Simulation summary

[r²SCAN] Li2GaAlSi2O8·2H2O in P21: energy above hull = 8 meV/atom, cohesive energy = 5.11 eV/atom, density = 2.56 g/cm³
[r²SCAN] Pb2TiReO6 in C2/m, (110) surface: surface energy = 1.0 J/m2
[r²SCAN] Sc6IrP2 in P-62m (remark: metallic, and in good metals electrons carry most of the heat): bulk over shear modulus = 2.15, longitudinal sound speed = 5.63 km/s, transverse sound speed = 3.02 km/s, mean sound speed = 3.37 km/s, Debye temperature = 373 K, minimum lattice thermal conductivity = 0.90 W/(m K)
[r²SCAN] Ca3Sc2(SeO3)6 in R-3c, for T = 600 K: lattice thermal conductivity (a) = 1.2 W/(m K), lattice thermal conductivity (b) = 1.2 W/(m K), lattice thermal conductivity (c) = 0.87 W/(m K)
[r²SCAN] Nb3VB7 in Cmcm: states at the Fermi level per eV per atom of its element (Nb 4d) = 0.50, states at the Fermi level per eV per atom of its element (V 3d) = 0.68, states at the Fermi level per eV per atom of its element (B 2p) = 0.059
[GGA-PBEsol] Ti7AlN2 in Fm-3m: formation energy = -0.9 eV/atom
[HSE06] KHgCo2Cl8 in P-1: sizes of the largest moments within atomic spheres (Co) = 2.72 μB, sizes of the largest moments within atomic spheres (Cl) = 0.20 μB
[r²SCAN+rVV10] K2CeNp2S6 in C2/m: mean electron effective mass = 1.70 m_e
[r²SCAN] LiMgPdSb in F-43m: electrons per atom (filled shells, Pd 4d) = 9.6, band centre from the Fermi level (filled shells, Pd 4d) = -4.08 eV, electrons per atom (filled shells, Sb 5s) = 1.6, band centre from the Fermi level (filled shells, Sb 5s) = -10.75 eV, electrons per atom (filled shells, Sb 5p) = 4.4, band centre from the Fermi level (filled shells, Sb 5p) = -4.18 eV
[r²SCAN with independent particles and HSE06's gap, where absorption reaches 1 per μm] NaReO4 in I41/a, gap: HSE06, wavelength: 470, thickness: 500: photon energy at which absorption reaches 1 per μm = 5.50 eV
[r²SCAN+rVV10] LiBaAs in P-6m2: energy above hull = 44 meV/atom, cohesive energy = 3.45 eV/atom, density = 4.53 g/cm³
[r²SCAN] ordered Hf2.5Ti2.5Ge3 in Amm2: electrons per atom (filled shells, Ge 4p) = 3.1, band centre from the Fermi level (filled shells, Ge 4p) = -3.24 eV
[r²SCAN] CaAg8Zn4 in I4/mmm: electron phonon coupling lambda = 0.31, three lowest branches share of lambda = 14 %, superconducting temperature = 0.00 K, superconducting temperature anisotropic = 0.00 K, Sommerfeld coefficient with phonon enhancement = 13 mJ/(K² mol of formula units), states of both spins at Fermi level = 0.31 per eV per atom
[r²SCAN] LaYMg4 in F-43m: density = 3.33 g/cm³, energy above competing phases = 14 meV/atom, cohesive energy = 2.61 eV/atom, states at Fermi level = 0.98 per eV per atom
[r²SCAN+rVV10 with HSE06 band edges] kermesite (Sb2OS2), point defect H_{i}, in the growth environment that most promotes this defect (remark: further charges may be stable): formation energy with Fermi level in mid gap = 0.51 eV
[r²SCAN] Zn2SnGe2O8 in C2/c: formation energy = -1.7 eV/atom
[rVV10] ordered WS1.5Te0.5 in Pm: volume = 21 Å³/atom
[r²SCAN] Ag2In2Bi in P4/mbm: interband ε2 (3 eV) = 8.4, interband ε2 (5 eV) = 2.4
[r²SCAN shifted to the HSE06 gap + SOC] BiInSe2 in R3m: refractive index at 589 nm (across c) = 4.00, refractive index at 589 nm (along c) = 3.77
[r²SCAN+rVV10] CoPtTi2Si4 in Pm (remark: doubtful: it includes the strain energy of another functional's geometry): formation energy = -0.5 eV/atom
[r²SCAN] Rh4NiCu5 in P3m1: density of states within about 0.2 eV of the Fermi level = 0.864 states/eV per atom, spin polarisation near the Fermi level = -16.00 %, largest spin moment on one atom = 0.827 μB
[r²SCAN] Hf4MnN2 in Cmcm: sizes of spin moments (with spin-orbit coupling, Mn) = 2.41 μB
[r²SCAN] CrB-type VB: resistivity at 300 K (a) = 14 μΩ cm, resistivity at 300 K (b) = 8.9 μΩ cm, resistivity at 300 K (c) = 9.0 μΩ cm; vs lab value: resistivity = 35 μΩ cm (293 K), resistivity = 35 μΩ cm (CrB type)
[r²SCAN] Zn2In2Ga3 in C2/m: interband ε2 (3 eV) = 6.5, interband ε2 (5 eV) = 1.3